* In2AmTe4 in Cccm: r²SCAN+rVV10 field gradient Vzz (In) -4.27 ×10²¹ V/m², field gradient's asymmetry (In) 0.73, quadrupole coupling size (In) 79.8 MHz, highest NQR line (In) 12.7 MHz